Computed values

Formula, Functional, Cell volume V [Å³], Number of atoms in the cell
CuAu-ordered GaP0.5As0.5, PET-OMAD-S+D3(BJ) (machine-learned potential), 82.92, 4